Calculated properties

According to PBEsol, AlIrF6 in R-3 has a ⟨ε∞⟩ of 2.781, an orientation-averaged linear thermal expansion coefficient αL(300 K) of 14.52 10⁻⁶/K, a basal-plane linear expansion coefficient α⊥ at room temperature of 18.13 10⁻⁶/K, a Gruneisen gamma at room temperature of 0.706, an isobaric heat capacity at room temperature of 156.24 J/(mol K) and an entropy at 298.15 K of 155.92 J/(mol K).

At the r2SCAN level, Ir6MoTi in P-6m2 shows an energy above the hull (EAH) of 0.0 meV/atom, a cohesive energy of 7.22 eV/atom, an electronic density of states at the Fermi level N(EF) of 0.44 per eV per atom, a band value of the electronic specific heat coefficient of 8.24 mJ/(mol K²), a density of 18.8 g/cc and a SOC-corrected formation energy of -0.583 eV/atom.

At the r2SCAN level, IrW in P4/mmm shows a softest optical mode frequency at q = 0 (negative if unstable) of 121.5 cm^-1, an orientation-averaged linear thermal expansion coefficient αL(300 K) of 5.971 10⁻⁶/K, a basal-plane linear expansion coefficient α⊥ at room temperature of 5.375 10⁻⁶/K, a linear thermal expansion coefficient parallel to the c axis at room temperature of 7.163 10⁻⁶/K, a Gruneisen gamma at room temperature of 2.407 and an isobaric heat capacity at room temperature of 49.12 J/(mol K).

According to r2SCAN, harmonic, Ba8Bi3AsSe2 in C2 has a r2SCAN ratio of the top to the bottom of the first phonon gap (1 if gapless) of 1, a zero-point energy (r2SCAN) of 14.2 meV/atom and a harmonic vibrational entropy at 298 K from r2SCAN of 727 J/(mol K).

At the r2SCAN level, In7Au3La in R-3c shows an energy above the hull (EAH) of 12 meV/atom, a cohesive energy of 3.26 eV/atom, an electronic density of states at the Fermi level N(EF) of 0.24 per eV per atom, a band value of the electronic specific heat coefficient of 6.3 mJ/(mol K²), a density of 9.91 g/cc and a SOC-corrected formation energy of -0.457 eV/atom.

According to r2SCAN+rVV10, K2ScPaSe4 in P2/m has an energy above the hull (EAH) of 33 meV/atom, a cohesive energy of 4.67 eV/atom, an electronic density of states at the Fermi level N(EF) of 0.38 per eV per atom, a band value of the electronic specific heat coefficient of 7.12 mJ/(mol K²), a density of 5.07 g/cc and a SOC-corrected formation energy of -1.705 eV/atom.

At the r2SCAN, quasi-harmonic to first order, at constant pressure, with the electrons' part, if any level, GaCoMn in I4mm shows a constant-pressure heat capacity Cp at room temperature computed with the r2SCAN functional of 71.4 J/(mol K).

At the PBEsol+DMFT level, Ga4NbZr in F-43m shows a coefficient of the T-linear term in the electronic heat capacity of 3.882 mJ/(mol K²).

According to r2SCAN, BiInPt2Ti2 in I-42d has a heat capacity Cv at 50 K of 48.0 J/(mol K), a heat capacity Cv at 100 K of 100.2 J/(mol K), a heat capacity Cv at 200 K of 133.8 J/(mol K), a heat capacity Cv at 298 K of 142.2 J/(mol K), a heat capacity Cv at 600 K of 147.6 J/(mol K) and a heat capacity Cv at 1000 K of 148.8 J/(mol K).

At the r2SCAN level, AlMn4W in F-43m shows an energy above the hull (EAH) of 183 meV/atom, a cohesive energy of 4.02 eV/atom, an electronic density of states at the Fermi level N(EF) of 0.84 per eV per atom, a band value of the electronic specific heat coefficient of 11.88 mJ/(mol K²), a density of 9.41 g/cc and a SOC-corrected formation energy of 0.065 eV/atom.

According to r2SCAN, Sn2RhCa in Cmcm has an energy above the hull (EAH) of 0.0 meV/atom, a cohesive energy of 4.21 eV/atom, an electronic density of states at the Fermi level N(EF) of 0.35 per eV per atom, a band value of the electronic specific heat coefficient of 3.32 mJ/(mol K²), a density of 7.11 g/cc and a SOC-corrected formation energy of -0.695 eV/atom.

According to r2SCAN, RbP4N7 in Pnma has a heat capacity Cv at 50 K of 22 J/(mol K), a heat capacity Cv at 100 K of 58 J/(mol K), a heat capacity Cv at 200 K of 122 J/(mol K), a heat capacity Cv at 298 K of 170 J/(mol K), a heat capacity Cv at 600 K of 246 J/(mol K) and a heat capacity Cv at 1000 K of 277 J/(mol K).

At the PBEsol+DMFT level, NiCoTe4 in C2/m shows a coefficient of the T-linear term in the electronic heat capacity of 7.188 mJ/(mol K²).

According to r2SCAN, AlPtNi in I4mm has an energy above the hull (EAH) of 112 meV/atom, a cohesive energy of 5.29 eV/atom, an electronic density of states at the Fermi level N(EF) of 0.42 per eV per atom, a band value of the electronic specific heat coefficient of 2.94 mJ/(mol K²), a density of 12.05 g/cc and a SOC-corrected formation energy of -0.637 eV/atom.

At the r2SCAN level, Al5RhFe4 in Pmmm shows an energy above the hull (EAH) of 46 meV/atom, a cohesive energy of 4.59 eV/atom, an electronic density of states at the Fermi level N(EF) of 0.30 per eV per atom, a band value of the electronic specific heat coefficient of 7.0 mJ/(mol K²) and a density of 6.06 g/cc.

At the PBEsol+DMFT level, ScPd4ZnGa2 in P4/mmm (P4/mmm order with 67% unlike pairs) shows a coefficient of the T-linear term in the electronic heat capacity of 6.832 mJ/(mol K²).